VLa$_{2}$Te$_{5}$ [#55] was studied in r²SCAN+rVV10, where its unit cell volume (Z = 2) equals 478.1 Å³.
Within r²SCAN+rVV10, LiYTeS [R3m] is found to have a unit cell volume (hexagonal axes, 12 atoms) of 288.7 Å³.
NiCo$_{3}$Ta$_{2}$ [#166] was studied in r²SCAN, where its unit cell volume (hexagonal axes) equals 230.9 Å³ and its number of atoms in the cell equals 18.
Within GGA-PBEsol, zinc-blende BeS [#216] is found to have a unit cell volume of 113.5 Å³, a number of atoms in the cell of 8 and a volume per atom of 14.18 Å³.